Calculated properties

* β-CrHgO4, conduction electrons: HSE06 + spin-orbit coupling thermopower at 900 K for a doping level of 1e+18 cm⁻³ -740 μV/K, thermopower at 900 K for a doping level of 1e+19 cm⁻³ -542 μV/K, thermopower at 900 K for a doping level of 1e+20 cm⁻³ -346 μV/K, thermopower at 900 K for a doping level of 1e+21 cm⁻³ -166 μV/K